DFT results

[r2SCAN+rVV10] C12H12F5NO4Ti (space group P-1, No. 2): calculated minimum vertical gap between the valence and conduction bands = 3.01 eV